formula & symmetry & case & theory & remark & result \\
\hline
In3SeF7 & - & sheet & r2SCAN+D3(BJ)-ATM & doubtful & ionization potential (IP) 7.85 eV \\
barium indium niobate & Fm$\bar{3}$m & neutral Nb vacancy defect, Nb-rich limit & DFT (r2SCAN) & - & formation energy of the unrelaxed defect 19.30 eV; ΔM$_{tot}$ 1 μ_B \\
samarium hydroxide sulfate & P2$_{1}$/c & - & DFT (r2SCAN) & 4f levels left out & formation energy relative to the convex hull 0.0 meV atom⁻¹; density 4.91 g/cm³ \\
Nb$_{9}$Mo & P2$_{1}$/m & - & DFT (r2SCAN) & - & cell volume per atom 17.7 Å³/atom \\
Ni$_{2}$O(PO$_{4}$) & I4$_{1}$/amd & - & hybrid DFT (HSE06) & - & calculated single-spin-channel band gap 4.74 eV \\
triclinic Br$_{2}$SSeZr & P-1, No. 2 & - & r2SCAN+rVV10 & - & calculated lowest direct bandgap 1.68 eV \\
TmCuTe2 & P2/m & - & DFT (r2SCAN) & - & cell volume per atom 27.4 Å³/atom \\
Ca3MnTa3N8 & R-3m & - & DFT (r2SCAN) & - & Mn quadrupolar coupling constant C$_{Q}$ (absolute value) 15.0 MHz; highest Mn NQR frequency 4.49 MHz; tantalum electric field gradient (V$_{zz}$) -11.5 ×10²¹ V/m²; EFG asymmetry (Ta) 0.47; Ta quadrupolar coupling constant C$_{Q}$ (absolute value) 885 MHz; highest Ta NQR frequency 185 MHz \\
Zr3TiSn & P21/c & - & DFT (r2SCAN) & - & occupation n_5p per Sn atom 3.1; occupied Sn 5p band center relative to the Fermi level -2.69 eV \\
C$_{16}$H$_{10}$ZnN$_{4}$O$_{2}$ & P$\bar{1}$ & - & N12 & doubtful & effective mass of electrons 5.82 m0 \\
Hf$_{4}$Fe$_{3}$Ru & P4/mmm & - & DFT (r2SCAN) & - & Drude plasma energy ħΩ_p 3.14 eV; square root of the mean-square Fermi velocity 5.28 ×10⁵ m/s; ρ$_{0}$ × λ 27.2 ×10⁻¹⁶ Ω m²; plasma frequency along the direction where it is lowest 2.27 eV; maximum plasma frequency 3.50 eV; ρλ product along the best axis 21.7 ×10⁻¹⁶ Ω m² \\
BaMg$_{3}$TiN$_{4}$ & Cm & Al on the Mg site, at (0.65, 0, 0.83) on Wyckoff site 2a, growth optimized to form this defect & r2SCAN with HSE06 band edges & further charges may be stable & E$_{f}$(q = +1, E$_{F}$ = E$_{VBM}$) -1.99 eV; E$_{f}$(q = 0, E$_{F}$ = E$_{VBM}$) 1.03 eV \\